First-principles data

Compound; Space group; System; Functional; Remark; Result; experiment
Ir₂ZnSr₆O₁₂; C2/m; -; DFT (r2SCAN); -; "m*_DOS (electrons) 3.3 m0; effective density of states for electrons at T = 300 K 1.5e+20 cm^-3; E(next same-spin CB) − E(lowest CB) 0.14 eV; hole eff. mass 7.5 m0; effective hole mass for density of states calculations 8.0 m0; N_V (300 K) 5.6e+20 cm^-3"; -
Cs₃HF₂; I4/mmm; -; r2SCAN+rVV10 shifted to the HSE06 gap; -; "long-wavelength refractive index 1.61; high-frequency relative permittivity 2.60; real part of the complex refractive index at 589 nm 1.64; long-wavelength Δn 0.010; birefringence Δn at 589 nm 0.014; Abbe number (ν_d) 32"; -
FeWTa₂; Fm3̄m; -; DFT (r2SCAN); -; "lightness in the CIE L*a*b* color space 84; CIE a* -2; yellowness (b*) 5; CIELAB chroma 5"; -
NiMnN; P2/m; 1 + 1 superlattice; DFT-PBEsol; -; "density of states N(E) averaged over approximately E_F ± 0.4 eV 0.667 states/eV per atom; spin polarization near the Fermi level -9.54 %; maximum site-projected spin moment 1.456 Bohr magnetons"; -
wurtzite AlN; P63mc; B on Al's site; r2SCAN with HSE06 band edges; -; "trap level E_t − E_v (+/0) 0.14 eV; trap depth E_c − E_t (+/0) 5.46 eV"; -
Sr4Rh2Ga3; C2/m; -; DFT (r2SCAN); -; "4d-projected local density of states at the Fermi level per eV per strontium atom 0.49; 4d-projected local density of states at the Fermi level per eV per rhodium atom 0.40; 4s-projected local density of states at the Fermi level per eV per gallium atom 0.039; 4p-projected local density of states at the Fermi level per eV per gallium atom 0.44"; -
IrCo₂MgC; P4/mmm; -; DFT (r2SCAN); -; "reflectance (λ = 450 nm) 46 %; reflectance (λ = 550 nm) 56 %; reflectance (λ = 633 nm) 59 %; reflectance (λ = 650 nm) 58 %"; -
Zr6ZnSn2; P-62m; -; DFT (r2SCAN); -; ρλ along the worst axis 36.9 ×10⁻¹⁶ Ω m²; -
AlCr₃Nb₂; R3̄m; -; DFT (r2SCAN); -; "shear modulus G 94 GPa; tensile modulus 247 GPa"; -
Ni₃MgCa₄Si₈O₂₄; C2; -; r2SCAN+U; -; "hole effective mass along the b axis 10 m0; c-axis hole effective mass 12 m0; effective hole mass m_h along the reciprocal axis a* 24 m0"; -
a-Si₀.₆₂B₀.₂₈Ca₀.₁O₀.₅₇N₀.₇₉; -; -; r2SCAN+rVV10; a learned potential made the glass; "average Born effective charge of B 2.03 e; average Born effective charge of Ca 2.43 e; average Born effective charge of N -2.17 e; average Born effective charge of O -1.87 e; average Born effective charge of Si 3.19 e"; -
Pt₂USi₂; C2/m; -; DFT (r2SCAN); -; largest local spin moment inside an integration sphere 2.36 Bohr magnetons; Pt2USi2 (P4/nmm): ordered moment = 1.67 μB (for U)
CoLa₃Te; Pnma; -; r2SCAN+rVV10; -; ρλ along the worst axis 154 ×10⁻¹⁶ Ω m²; -
InAs₁₋ₓPₓ (x = 0.625)/In₀.₇₅Al₀.₂₅As₀.₄₃₇₅P₀.₅₆₂₅ heterojunction on a (001) InP substrate; -; -; HSE06 + SOC; -; "conduction band offset ΔE_c (positive if lower in the first layer) 0.306 eV; valence band offset ΔE_v (positive if lower in the second layer) 0.154 eV; theoretical E_g(first layer) 0.956 eV; theoretical E_g(second layer) 1.415 eV"; -
Ga₃ZnCu₆; P2₁/m; -; DFT (r2SCAN); -; atomic volume 12.6 Å³ per atom; -
BaSrNb2O6; Fm-3m; at 2.5 GPa; hybrid DFT (HSE06); -; lowest optical phonon frequency at Γ (imaginary shown as negative) 96.06 cm-1; -
V₃WN₄; Pmm2; -; hybrid DFT (HSE06); -; theoretical band gap E_g 0.00 eV; -
HfNi2Pt; P4/mmm; -; DFT (r2SCAN); -; "shear modulus G 103 GPa; tensile modulus 266 GPa; Poisson ratio 0.29; mass density 14.7 g/cm^3; bulk modulus B 215 GPa; A^U 0.18"; -
Pd₂Ti₄N; Fd3̄m; -; DFT (r2SCAN); -; "plasma energy 1.91 eV; Fermi-surface rms average of v_F 1.52 ×10⁵ m/s; ρ_0λ product 22.7 ×10⁻¹⁶ Ω m²; current spin polarisation P -18 %"; -
Ru₂MoNb₃; P4/mmm; -; DFT (LDA); doubtful; density of states N(E) averaged over approximately E_F ± 0.2 eV 0.799 states/eV per atom; -
PbZnF₆; R3̄; +3% uniaxial strain along [1-100]; hybrid DFT (HSE06); -; theoretical band gap E_g 4.11 eV; -
PrGaO3; Pnma; at 300 K; DFT (r2SCAN); -; "frequency at 50% cumulative lattice thermal conductivity 62 cm-1; frequency at 90% cumulative lattice thermal conductivity 258 cm-1"; -
CoGe; Pnma; -; DFT (r2SCAN); -; "max. atomic moment 1.03 Bohr magnetons; spontaneous magnetization 0.00 T; energy advantage of parallel spin alignment over the best alternative arrangement -55.2 meV per magnetic atom"; -
Zn₉Ag₂Mg; P6/mmm; -; DFT (r2SCAN); -; atomic volume 15.6 Å³ per atom; -
Ti₅Ca₄N₉; C2/m; double counting: following, bands: r2scan, kelvin: 600, wavelength: 5000; r2SCAN+DMFT at 600 K with no U on the anions, paramagnetic, from the conductivity under 0.5 eV; -; ħω_p (DMFT, σ(ω) integrated from 0 to 0.5 eV) 2.44 eV; -
Mn₂Fr₃O₈; R3̄m; -; r2SCAN+U; -; formation energy per atom -1.53 eV per atom; -
1T-SnSe₂; P3̄m1; Br(Se), in the growth that favours it most; r2SCAN+rVV10 with HSE06 band edges; further charges may be stable; "defect formation energy of the +1 charge state for E_F at the valence band edge -0.59 eV; defect formation energy of the 0 charge state for E_F at the valence band edge 0.69 eV"; -
TiZrTaSe6; -; Cd substituting for Ti in a sheet, 1 in 4; DFT (r2SCAN); -; "unit-cell parameter a 6.370 angstrom; thickness d from the bottommost to the topmost atom 3.253 angstrom; average distance from the dopant site to its 6 nearest neighbors 2.798 angstrom; relative variation of the area per atom 2.782 %"; -
Fe2Ni; P-3m1; -; DFT (r2SCAN); -; "lightness in the CIE L*a*b* color space 82; CIE a* -3; yellowness (b*) 5; CIELAB chroma 5"; -
Sn₂Mg₂CaSr; P3̄m1; -; DFT (r2SCAN); -; "absorption cross section per particle volume (C_abs/V) for a small sphere immersed in water, 400 to 700 nm 13 μm²/μm³; absorption cross section per particle volume (C_abs/V) for a small sphere immersed in water, 700 to 1350 nm 1.8 μm²/μm³"; -
PdY₂Ge₃; Pmm2; -; DFT (r2SCAN); -; "EFG V_zz (Pd) 9.57 ×10²¹ V/m²; EFG asymmetry parameter η at the Pd site 0.46; magnitude of e²qQ/h at the Pd site 153 MHz; highest Pd NQR frequency 44.1 MHz"; -
ThSrN₂; R3̄m; -; DFT (r2SCAN); -; "EFG V_zz (Sr) -4.82 ×10²¹ V/m²; EFG asymmetry parameter η at the Sr site 0.00; magnitude of e²qQ/h at the Sr site 35.6 MHz; highest Sr NQR frequency 5.93 MHz; EFG V_zz (Th) 35.1 ×10²¹ V/m²; EFG asymmetry parameter η at the Th site 0.00"; -